Calculated properties

Calculations on orthorhombic HfTaWGe (Cmcm) with DFT-r2SCAN yield a heat of formation of -0.42 eV per atom.
With TPSS, we obtain for tetragonal Tl2AsBi (I-42d) (remark: doubtful: it includes the strain energy of another functional's geometry) a heat of formation of 0.23 eV per atom.
With DFT-PBEsol, we obtain for trigonal Ba2MnZnO2SeS (P3m1) (ferromagnetic) a heat of formation of -1.75 eV per atom.
Calculations on Ta2NbC3 (Cmcm) with DFT-r2SCAN yield a heat of formation of -0.69 eV per atom.
Calculations on tetragonal Cs3H2F (I4/mmm) with DFT-PBEsol yield a heat of formation of -1.02 eV per atom.
Calculations on monoclinic BaSr5O6 (C2/m) with DFT-r2SCAN yield a heat of formation of -2.92 eV per atom.
Calculations on trigonal CsCuMn2Cl8 (P-3) with r2SCAN+U+rVV10 yield a heat of formation of -1.35 eV per atom.
With PET-OMAD-S+D3(BJ) (machine-learned potential), we obtain for NaYSSe (R3m) a heat of formation of -1.88 eV per atom.
With r2SCAN+SOC, we obtain for ScB2N3 (P63/m) (remark: doubtful: it includes the strain energy of another functional's geometry) a heat of formation of -1.18 eV per atom.
With SOGGA, we obtain for tetragonal RuRh4Al5 (P4/mmm) a heat of formation of -1.01 eV per atom.
With DFT-r2SCAN, we obtain for ScAg3 (Pm-3n) a heat of formation of -0.19 eV per atom.
With r2SCAN+rVV10, we obtain for orthorhombic FrCuNpSe3 (Cmcm) a heat of formation of -1.37 eV per atom.